Simulation summary

| Formula | Symmetry | Case | Method | Remark | Result |
|---|---|---|---|---|---|
| SrCaPdAu | F-43m | - | r2SCAN | - | DOS at EF 0.54 per eV per atom |
| La4NS3 | Cmmm | - | r2SCAN | - | main component Vzz of the EFG tensor at N 0.23 ×10²¹ V/m²; EFG asymmetry parameter η at the N site 0.44; N NQCC (absolute value) 0.113 MHz; highest-frequency N NQR line 0.097 MHz |
| Li8N2Te | I4_1md, #109 | N vacancy (VN), optimal growth conditions for forming the defect | r²SCAN with HSE06 band edges | - | E_f(q = -3, EF = E_VBM) 13.04 eV |
| La5Ge2Bi | I4/mcm, #140 | - | r2SCAN | - | magnetic moment on the germanium atom -0.06 μB; magnetic moment on the bismuth atom -0.04 μB |
| Ba4Ta2O9 | P-3c1 | - | HSE06 | - | computed band gap 5.21 eV |
| SnGeO4 | I41md | - | r2SCAN | - | average phonon frequency of the Sn atoms 223 cm-1; average phonon frequency of the Ge atoms 262 cm-1; average phonon frequency of the O atoms 496 cm-1 |
| ordered Rb1.5K0.5WS4 | P-3m1, #164 | - | r²SCAN+rVV10 | - | electron effective mass for density of states calculations 5.0 m0; effective density of states for electrons at T = 300 K 2.8e+20 per cm³; splitting between the lowest and second-lowest conduction bands 0.06 eV; effective mass of a hole (m*h) 2.1 m0; hole density-of-states effective mass 4.0 m0; 300 K effective density of valence-band states NV 2e+20 per cm³ |
| SnGaZnSb3 | Imm2, #44 | CB electrons | r²SCAN with spin–orbit coupling | The undoped crystal's own electrons and holes change the coefficient by 10 μV/K or more up to 10¹⁹ per cm³ at 300 K, up to 10¹⁹ at 600 K and up to 10²⁰ at 900 K, and the second set's often at heavier doping and lower temperature too. Those values hang on the gap, and on giving electrons and holes the same relaxation time. r2SCAN can close a real gap | thermoelectric power (TEP) at 300 K with doping of 1e+18 per cubic centimetre -114 μV/K; thermoelectric power (TEP) at 300 K with doping of 1e+19 per cubic centimetre -191 μV/K; thermoelectric power (TEP) at 300 K with doping of 1e+20 per cubic centimetre -88 μV/K |